Calculated properties

## Sm2O2Te in I4/mmm
r²SCAN results
conventional cell volume: 204.2 Å³
number of formula units Z: 2

## Co2CaN2 in I4/mcm
WC results
volume of the unit cell (20 atoms): 269.6 Å³

## cubic perovskite NbCaO3 in Pm-3m
PBEsol results
unit cell volume (Z = 1): 64.61 Å³
volume per atom: 12.92 Å³

## HfZr3V4Ge4 in I4mm
PET-OMat-S (machine-learned potential) results
unit cell volume (24 atoms): 406.1 Å³
volume per atom: 16.92 Å³

## PdBaLi in P4/nmm
r²SCAN results
unit cell volume (Z = 2): 156.4 Å³
volume per atom: 26.06 Å³

## TeSe2 in C2
vdW-DF results
conventional cell volume (6 atoms): 208.6 Å³
volume per atom: 34.76 Å³

## Al16C8SeS7 in I-4
r²SCANh results
unit cell volume: 978.6 Å³
number of atoms in the cell: 64
volume per atom: 15.29 Å³

## scandium thiophosphate in I-4
AM05 results
volume of the unit cell (12 atoms): 285.6 Å³
volume per atom: 23.80 Å³

## Zr4C3N in Pm-3m
PBE results
volume of the unit cell (8 atoms): 102.5 Å³
volume per atom: 12.82 Å³

## PbCo3Ti3Si2 in P-62m
PBEsol results
unit-cell volume (9 atoms): 126.8 Å³

## GaTi5BaN2 in Cmcm
r²SCAN results
cell volume: 2726 Å³
number of formula units Z: 16
volume per atom: 18.93 Å³

## Ti6Rh4Au3 in I4/mmm
r²SCAN results
conventional cell volume: 407.9 Å³
number of formula units Z: 2
volume per atom: 15.69 Å³

## BiZnCu in F-43m
HSE06 results
cell volume (12 atoms): 246.3 Å³

## LuN in Fm-3m
vdW-DF3-opt2 results
conventional cell volume: 105.8 Å³
number of formula units Z: 4
volume per atom: 13.23 Å³

## gallium arsenide
PET-MAD-S 1.6 (machine-learned potential) results
unit cell volume (Z = 4): 182.6 Å³
volume per atom: 22.83 Å³

## Bi3O2S3 in I4/mmm
r²SCAN results
unit cell volume (Z = 4): 668.2 Å³